Calculated properties

[r2SCAN with HSE06 band edges] Ag2MgSiS4 (I-4), F incorporated on the S sublattice, at the defect's most favorable μ limit: formation energy at the VBM for charge state +1 = 0.27 eV, formation energy at the VBM for charge state -1 = 4.44 eV